Computed values

crystal  symmetry  theory  result
Sc<sub>2</sub>SbO  Pmmn, orthorhombic  DFT (r2SCAN)  unit cell volume 144.2 Å³; number of formula units Z 2; volume per atom 18.02 Å³
AuCuO<sub>2</sub>  R-3m, rhombohedral  hybrid DFT (HSE06)  unit cell volume (hexagonal axes) 169.2 Å³; number of formula units Z 3